Simulation summary

DFT-PBEsol run on CoGe2 (cobalt digermanide) (space group Cmce, No. 64) finished: volume of the unit cell = 336.5 Å³, number of formula units Z = 8
DFT-r2SCAN run on Cu5Au6In (space group P2/m, No. 10) finished: volume of the conventional unit cell = 184.0 Å³, number of atoms in the cell = 12, volume per atom = 15.33 Å³
DFT-PBE run on HfCo2PdSi4 (space group Pm, No. 6) finished: unit cell volume (Z = 1) = 111.3 Å³, volume per atom = 13.91 Å³
DFT (LDA) run on FeNiTe (space group P-3m1, No. 164) finished: unit cell volume (Z = 2) = 98.80 Å³, volume per atom = 16.47 Å³
r²SCAN+rVV10 run on Cu2ZnSiS4 (space group Pc) finished: cell volume = 283.7 Å³, number of atoms in the cell = 16, volume per atom = 17.73 Å³
DFT-r2SCAN run on W4GaGe (space group P4/mmm, No. 123) finished: unit cell volume (Z = 1) = 92.33 Å³, volume per atom = 15.39 Å³
DFT-r2SCAN run on BaNiAl4Si2 (space group R-3m, No. 166) finished: conventional cell volume (hexagonal axes) = 491.5 Å³, number of atoms in the cell = 24
DFT-PBE run on RbAu (rubidium auride) (space group Fm-3m, No. 225) finished: unit-cell volume = 362.1 Å³, number of formula units Z = 4
DFT-PBEsol run on WAlO4 (space group Cmmm, No. 65) finished: volume of the conventional unit cell = 119.3 Å³, number of formula units Z = 2
PET-MAD-S 1.6 (machine-learned potential) run on PbCdSn2Se4 (space group C2/m, No. 12) finished: conventional cell volume = 430.5 Å³, number of formula units Z = 2
HSE06+D3 run on monazite-type strontium selenate finished: unit cell volume (Z = 4) = 341.3 Å³
WC run on Hf3Fe2Ni (space group P4/mmm, No. 123) finished: unit cell volume (6 atoms) = 89.97 Å³
DFT-PBEsol run on SrMg2Sb2O8 (space group R-3, No. 148) finished: unit cell volume (hexagonal axes, Z = 3) = 515.7 Å³
DFT-PBE run on LaIn3B4O12 (space group R32, No. 155) finished: conventional cell volume (hexagonal axes) = 713.2 Å³, number of formula units Z = 3
DFT-r2SCAN run on La3CoZn (space group C2/m, No. 12) finished: conventional cell volume (Z = 4) = 534.2 Å³
r²SCAN+SOC run on Sc3Au2Ga4 (space group C2/m) finished: unit cell volume (Z = 2) = 326.2 Å³
DFT-r2SCAN run on Ti3Nb3C4Si2 (space group P3m1, No. 156) finished: unit cell volume (Z = 1) = 150.6 Å³
DFT-r2SCAN run on Y2NiAl6Si4 (space group R-3m, No. 166) finished: volume of the conventional unit cell (hexagonal axes) = 734.8 Å³, number of formula units Z = 3
HSEsol run on Zn2CdHgSe4 (space group I-42m, No. 121) finished: cell volume V = 401.8 Å³, number of atoms in the cell = 16, volume per atom = 25.11 Å³
PET-OMAD-S (machine-learned potential) run on YCuSe2 (space group P3m1) finished: unit-cell volume (Z = 1) = 88.85 Å³, volume per atom = 22.21 Å³
PBE+U run on Cs4Co3NiF12 (space group I4/mmm) finished: unit cell volume (40 atoms) = 624.0 Å³
CHGNet 0.3.0 (machine-learned potential) run on In3AlP3As (space group Amm2) finished: volume of the unit cell (16 atoms) = 407.6 Å³
r²SCAN+rVV10 run on VO2F (vanadium dioxyfluoride) (space group Cc, No. 9) finished: volume of the conventional unit cell (Z = 4) = 185.3 Å³
DFT-HSE06 run on HfPd2Au (space group Fmmm, No. 69) finished: cell volume (16 atoms) = 264.0 Å³